DFT (r2SCAN) gives Au3Ir2La6Pt (C2/m, no. 12) a unit cell volume of 676.3 Å³ and a number of atoms in the cell of 24.

DFT (r2SCAN) gives HfRh3B (Pm-3m) a conventional cell volume (5 atoms) of 68.73 Å³.

r²SCAN+D3(BJ) predicts that HInS (Pm, no. 6) has a volume of the unit cell of 132.9 Å³ and a number of atoms in the cell of 6.

DFT-PBEsol predicts that Ba2RuPbO6 (P4/mmm) has a unit cell volume (10 atoms) of 145.1 Å³ and a volume per atom of 14.51 Å³.

MACE-MPA-0 (machine-learned potential) gives orthorhombic ytterbium dihydride a cell volume of 135.2 Å³ and a number of atoms in the cell of 12.

hybrid DFT (HSE06) gives Fe6SnGe (P4/mmm) a volume of the unit cell of 109.5 Å³ and a number of formula units Z of 1.

MACE-MPA-0 (machine-learned potential) predicts that ORb (Cmce, no. 64) has a unit cell volume (16 atoms) of 375.6 Å³.

vdW-DF3-opt1 predicts that SrCaP4 (C2) has a conventional cell volume of 258.5 Å³ and a number of atoms in the cell of 12.

GFN1-xTB (tight binding) gives Al2As3In (P3m1, no. 156) a unit cell volume (Z = 1) of 138.8 Å³.

MACE-MPA-0 (machine-learned potential) predicts that AgY5 (P4/mmm, no. 123) has a conventional cell volume (Z = 1) of 179.7 Å³.

HSE06+D3(BJ) gives Al2S3 (Cmc21) a volume of the conventional unit cell of 374.0 Å³ and a number of formula units Z of 4.

SevenNet-0 (machine-learned potential) predicts that NbO6Pb2Ti (P4/mmm, no. 123) has a cell volume (10 atoms) of 132.7 Å³.

vdW-DF-cx predicts that Nb2CAs MAX phase (P63/mmc) has a unit-cell volume of 113.0 Å³ and a number of formula units Z of 2.

optB88-vdW gives KRbMg4As2S2 (C222) a conventional cell volume of 611.6 Å³ and a number of atoms in the cell of 20.

DFT (r2SCAN) predicts that In6O12W (R-3, no. 148) has a conventional cell volume (hexagonal axes) of 702.2 Å³ and a number of formula units Z of 3.

PET-OMat-S (machine-learned potential) predicts that HgMgSeTe (P3m1, no. 156) has a volume of the unit cell of 257.5 Å³ and a number of formula units Z of 2.